Calculated properties

With r²SCAN, we obtain for the (001) face of ZrTiB2 (zirconium titanium boride) (Amm2, #38) (remark: on the Ti side of (001), N next to Ti, H to B and Ti) a barrier to splitting adsorbed NH3 in r2SCAN of 0.72 eV, a transition-state energy for splitting NH3 in r2SCAN of -0.318 eV and an energy of NH3's fragments side by side in r2SCAN of -2.06 eV.